LaAuCuGa2 (P4/nmm) (+0.5% biaxial strain in the (001) plane) was studied in GGA-PBEsol, where its calculated band gap equals 0.00 eV.

Within GGA-PBEsol, a (001) film of VMo (about 12 Å thick ({100} on the underlying cubic axes), with Re for the outermost Mo) is found to have a mean distance to the nearest neighbour of 2.556 Å, a height between the outermost atoms of 10.13 Å and a distance from a replaced site to the nearest atom of the rest of the film of 2.493 Å.

Within r²SCAN, the (0001) surface of CsRb₂HoP₂O₈ (P3̄m1) is found to have a surface energy of 0.33 J/m².

Na₂RbP (Pmmn) was studied in PBEsol+D3(BJ), where its shear modulus (Hill average) equals 9.06 GPa, its Young's modulus (Hill average) equals 23.04 GPa, its Poisson's ratio (Hill average) equals 0.271, its longitudinal speed of sound in a polycrystal equals 3.411 km/s and its transverse speed of sound in a polycrystal equals 1.911 km/s.